cubic KCaF3, temperature: 300 by self-consistent phonons (a learned potential corrected by PBEsol, on DFT's structure as the potential relaxed it when warm) -> temperature from which it is stable by SCPH in a potential corrected to PBEsol 930 K